DFT results

| crystal | symmetry | case | functional | median mean free path of heat carriers [nm] | κ-weighted median phonon speed [km/s] | median lifetime of the phonons responsible for heat conduction [ps] |
|---|---|---|---|---|---|---|
| Sr$_2$HfSnO$_6$ | P2$_1$/c, monoclinic | 300 K | r2SCAN | 34 | 3.0 | 9.1 |